vdW-DF-cx run on IrAg3 in Pm-3m, No. 221 (remark: doubtful: it includes the strain energy of another functional's geometry) finished: alloy formation energy referenced to the Fm-3m phases of iridium and silver = 433.3 meV/atom